Computed values

hybrid DFT (HSE06) run on triclinic SrZnVP2O8 (P-1, #2) finished: max. abs. magnetic moment per V atom (within atomic spheres) = 2.23 μ_B
hybrid DFT (HSE06) run on monoclinic sodium calcium fluoride NaCa4F10 (C2/m, #12) finished: max. abs. magnetic moment per F atom (within atomic spheres) = 0.47 μ_B
hybrid DFT (HSE06) run on triclinic CuFe2Ti3P6O24 (P1, #1) finished: max. abs. magnetic moment per Fe atom (within atomic spheres) = 3.55 μ_B, max. abs. magnetic moment per Cu atom (within atomic spheres) = 0.82 μ_B
hybrid DFT (HSE06) run on triclinic SrCrP2O8 (P-1, #2) finished: max. abs. magnetic moment per Cr atom (within atomic spheres) = 1.72 μ_B